## Ba3V2O7 in I4/mmm
DFT-HSE06 results
cell volume V: 333.6 Å³
number of formula units Z: 2

## MgHgSn2As4 in I-4
DFT-PBEsol results
cell volume V: 444.8 Å³
number of formula units Z: 2

## Ga4As2PSb in I-4
DFT-HSE06 results
cell volume V: 378.2 Å³
number of formula units Z: 2

## Na3Tl3Ga2N6 in P-6
SevenNet-l3i5 (machine-learned potential) results
cell volume V (Z = 1): 226.8 Å³

## ZrNiGe in P6_3mc
DFT-r2SCAN results
cell volume V: 95.25 Å³
number of formula units Z: 2

## WRu2Ir in Cmcm
DFT-r2SCAN results
cell volume V: 226.4 Å³
number of formula units Z: 4

## La6Cr6O17 in C2
r²SCAN+U results
cell volume V: 704.1 Å³
number of atoms in the cell: 58

## CsMgBeClF4 in R3m
DFT-HSE06 results
cell volume V (hexagonal axes, 24 atoms): 388.8 Å³